Task: estimate the r2SCAN, of the electrons alone, at long wavelengths result for GeLi₂O₄Zn [Pc, #7].
Answer: optical birefringence 0.031 and refractive index 1.761

Task: estimate the r2SCAN, of the electrons alone, at long wavelengths result for Ba2LuBiO6 [R-3].
Answer: optical birefringence 0.012 and refractive index 2.145